{"compound": "Cu12AlSn3", "space_group": "#187", "method": "LDA", "remark": "doubtful: it includes the strain energy of another functional's geometry", "excess enthalpy over a mechanical mixture of P63/mmc Cu3Sn and P63/mmc Cu3Al [meV atom⁻¹]": 15.52}